First-principles data

Calculations on Sc3InO6 in P-3m1 with mTASK yield an electron effective mass of 0.61 m_e.

With r2SCAN, we obtain for the calcium palladium antimonide Ca₂Pd₆Sb₃ in P6̄2m a dip position in the reflection spectrum of 670 nm and a R_min at the reflectivity dip of 52 %.

Calculations on LaPdCd2 in Cmcm with optB86b-vdW yield an enthalpy of formation of -0.60 eV/atom.

With PBEsol+DMFT, we obtain for La2Co2I in P-6m2 a largest long-lived d-shell local moment in the paramagnetic state of 0.332 μ_B, a maximum instantaneous local moment of a d shell of 1.489 μ_B and a quasi-particle mass in units of the bare band mass of 1.385.

Calculations on the rubidium rhenium sulfide Rb₂Re₃S₆ in C2/c with r2SCAN yield a ⟨V_Bader⟩(Rb) of 26.3 Å³, a ⟨V_Bader⟩(Re) of 13.5 Å³ and a ⟨V_Bader⟩(S) of 26.7 Å³.

With r2SCAN, we obtain for the magnesium cadmium sulfide MgCdS₂ in P3m1 (300 K) a phonon frequency below which 50% of the heat is carried of 46 cm⁻¹ and a phonon frequency below which 90% of the heat is carried of 137 cm⁻¹.

Calculations on the zinc tantalum tungsten nitride ZnTaWN₃ in P6₃mc with r²SCAN+rVV10 yield an enthalpy of formation of -0.74 eV/atom.

With r²SCAN+SOC, we obtain for 1T-hafnium diselenide in P3̄m1 (remark: The undoped crystal's own electrons and holes change the coefficient by 10 μV/K or more up to 10¹⁸ per cm³ at 600 K and up to 10¹⁹ at 900 K, and the second set's often at heavier doping and lower temperature too. Those values hang on the gap, and on giving electrons and holes the same relaxation time. r2SCAN usually makes a gap too narrow. HSE06 gives these bands a gap of 0.96 eV) an undoped Seebeck coefficient at 600 K in the density-of-states scattering model of 344 μV K⁻¹ and an undoped Seebeck coefficient at 900 K in the density-of-states scattering model of 224 μV K⁻¹.

Calculations on AgYBaTeSe₂ in Cmcm with r²SCAN+rVV10 yield an EFG tensor eigenvalue V_zz for Ag of 2.84 ×10²¹ V/m², a η of the EFG at Ag of 0.44, an EFG tensor eigenvalue V_zz for Ba of -2.89 ×10²¹ V/m², a η of the EFG at Ba of 0.77, a Ba quadrupolar coupling magnitude of 16.5 MHz and a highest zero-field quadrupole resonance frequency of the Ba nuclei of 9.03 MHz.

Calculations on FrCs3Br4 in Cmmm (-1.5% biaxial strain in the (010) plane) with r2SCAN yield a theoretical bandgap of 4.79 eV.

With r2SCAN, we obtain for Sr₃Li₄Si₂N₆ in C2/m (600 K) a median MFP of heat-carrying phonons of 3.7 nm, a median v_g (heat carriers) of 2.8 km s⁻¹ and a median heat-carrier lifetime of 1.6 ps.

Calculations on the Rh-Cr-Ga compound Rh₂CrGa in I4/mmm with r2SCAN yield an absorptive part of the interband relative permittivity at 0.5 eV of 43, an absorptive part of the interband relative permittivity at 0.75 eV of 38, an absorptive part of the interband relative permittivity at 1 eV of 39, an absorptive part of the interband relative permittivity at 1.25 eV of 43, an absorptive part of the interband relative permittivity at 1.5 eV of 34 and an absorptive part of the interband relative permittivity at 2 eV of 34.

With r2SCAN, we obtain for the zinc molybdenum oxide ZnMo₂O₅ in P2₁/c a net magnetic moment μ of 0.00 Bohr magnetons per atom.

Calculations on Ag₂TeO₃ (silver tellurite) in P2₁/c with DD-r²SCANH with spin-orbit coupling yield an excess of the smallest direct bandgap over the fundamental bandgap at the DD-r2SCANH level of 0.17 eV.

Calculations on a substitutional Ag impurity at the Cu site in Sc-Pd-Cu compound ScPd₂Cu in P4/mmm (substituted fraction x = 1/8) with PBEsol yield a substitution energy E_sub of 0.11 eV.

With r²SCAN+rVV10, we obtain for the (100) surface of KF·2H2O in Pmc21 (ending in F0.5H2O (out of FH2O) over H, from the bulk band edges) a surface EA of 1.15 eV.

Calculations on Pd5AuBi4 in Immm (at 8 GPa) with PBEsol yield a density of states within about 0.2 eV of the Fermi energy of 0.421 states/eV per atom.

With r2SCAN, we obtain for the Sr-Zn-Ga-Sn compound Sr₂Zn₃GaSn₄ in P4̄m2 (remark: elastically unstable) an elastic modulus c11 of 59.7 GPa, an elastic modulus c12 of 63.0 GPa, an elastic modulus c13 of 31.9 GPa, an elastic modulus c33 of 97.4 GPa, an elastic modulus c44 of 32.5 GPa and an elastic modulus c66 of 21.0 GPa.

Calculations on BaMnGe2S6 in C2/c with r2SCAN yield an average partial charge on barium by Bader partitioning of 1.54 e, an average partial charge on manganese by Bader partitioning of 1.30 e, an average partial charge on germanium by Bader partitioning of 1.42 e and an average partial charge on sulfur by Bader partitioning of -0.95 e.

Calculations on the (110) surface of Ti3AlC in Pm-3m (ending in 2 Ti over TiAlC) with r2SCAN yield a workfunction of 3.23 eV.

Calculations on SrPbHg2F8 in I-4m2 with r2SCAN yield a d_NN(Hg–F) of 2.43 Å, a d_NN(Sr–F) of 2.49 Å and a d_NN(Pb–F) of 2.52 Å.

Calculations on Mg₆Te₅Se in C2/m (strained +2.4% in shear between [001] and [010]) with HSE06 yield a theoretical lowest direct bandgap of 1.181 eV, a harmonic average of the effective mass of holes over crystal directions of 0.329 m_e, a strain-induced change in total energy of 1.573 meV per atom and a stress in shear of 0.836 GPa.

Calculations on Tl₈Ge₅O₁₄ in R3̄c with HSE06 yield a net magnetic moment μ of 0.00 Bohr magnetons per atom.

With r²SCAN+rVV10 with HSE06 band edges, we obtain for ZnGa₂Te₄(100) with a ZnTe(100) overlayer a valence band discontinuity ΔE_v (positive if higher in ZnTe) of 1.44 eV and a conduction band discontinuity ΔE_c (positive if higher in ZnTe) of 1.94 eV.